At the r2SCAN+rVV10 level, ThH2Cl2 [R-3m, rhombohedral] shows an EFG tensor eigenvalue Vzz for Th of 35.4 ×10²¹ V/m², an EFG asymmetry (Th) of 0.00, a Th quadrupolar coupling constant CQ (absolute value) of 2660 MHz, a frequency of the uppermost Th NQR line of 798 MHz, an EFG tensor eigenvalue Vzz for H of -0.56 ×10²¹ V/m² and an EFG asymmetry (H) of 0.00.

At the HLE17 level, claudetite I (diarsenic trioxide) (at the r2SCAN+rVV10 geometry) shows a calculated direct band gap of 4.77 eV. Experimentally, it has a band gap of 4.0 eV (monoclinic).

At the DFT-r2SCAN level, the Tb/CdS(0001) interface shows a specific interfacial energy of -4.65 J m⁻².

At the DFT-HSE06 level, BaLaCuTiO6 [Pmma, orthorhombic] shows a calculated Eg of 1.72 eV.

According to DFT-r2SCAN, HfMoN2(100) surface [Pnma, orthorhombic] (5.4 Å thick layer) has a calculated Eg of 0.00 eV.

At the r2SCAN+rVV10 level, Fm-3m ZrN(100) on top of P6_3/mmc NbSe2(0001) shows an interfacial work of separation of 1.83 J m⁻², a shortest distance across the interface of 2.76 Å and a contact potential difference (CPD) of -3.61 eV.

At the DFT-r2SCAN level, CaNi2In2 [C2/m, monoclinic] shows a ΔHf of -0.29 eV/atom.

According to DFT-r2SCAN, Na5CuO2(CO3) [Pmm2, orthorhombic] has an E_hull of 27 meV/atom, an E_coh per atom of 4.12 eV/atom and a volumetric mass density of 2.53 g/cm^3.

At the DFT-r2SCAN level, ZrFe10Si2 [Immm, orthorhombic] shows a density of states at the Fermi level of 0.53 per eV per atom.

According to PET-MAD-S 1.6+D3(BJ) (machine-learned potential), β-cristobalite silicon dioxide [I-42d, tetragonal] (ε_[110] = -2%, uniaxial) has a strain energy Es of 1.176 meV/atom and a uniaxial stress (tension positive) of -1.027 GPa.

According to r2SCAN+rVV10, SrY3Se4 [Cmmm, orthorhombic] has an unscreened Drude plasma energy of 4.81 eV, a minimum unscreened plasma energy over polarizations of 4.63 eV, an energy of the lowest plasmon mode of 2.38 eV, a transparency window width above the plasmon energy of 0.00 eV, a plasmonic figure of merit −ε′/ε″ at 633 nm of 1.6 and a solar absorptance of an opaque sample of 38 %.

At the r2SCAN+rVV10 level, HgCd4Te5 [R3m, rhombohedral] shows a lattice thermal conductivity κa at 300 K from r2SCAN BTE calculations of 1.60 W/(m K), a lattice thermal conductivity along the b axis at 300 K (BTE, r2SCAN) of 1.60 W/(m K), a κL along c at 300 K (r2SCAN-BTE) of 1.06 W/(m K), a phonon mean free path at which the normalized cumulative κL reaches 0.5 (BTE with r2SCAN, T = 300 K) of 22.2 nm, an average lattice thermal conductivity κL at 300 K without isotope scattering (Boltzmann transport equation, r2SCAN) of 1.43 W/(m K) and a four-phonon scattering rate of heat-carrying phonons normalized to their total rate at 300 K (Boltzmann equation, r2SCAN functional) of 38.6 %.

According to DFT-HSE06, KGdSe4 [P4/nbm, tetragonal] has a calculated direct band gap of 2.24 eV.

At the DFT-r2SCAN level, CaPd3Ga2 [P6/mmm, hexagonal] shows a mean Ca Bader volume of 14.4 Å3, a mean Pd Bader volume of 21.0 Å3 and a mean Ga Bader volume of 14.7 Å3.

At the DFT-r2SCAN level, Zr6FeGa2 [P-62m, hexagonal] shows an area of the smallest commensurate cell on diamond(001) with at most 2% strain of 133 Å² and an epitaxial strain on diamond(001) (best simple lattice match) of 9.2 %.

According to DFT-r2SCAN, ZrCu [Pm-3m] has an absorption cross section per particle volume (C_abs/V) for a small sphere immersed in water, 400 to 700 nm of 21 μm²/μm³ and an absorption cross section per particle volume (C_abs/V) for a small sphere immersed in water, 700 to 1350 nm of 6.1 μm²/μm³.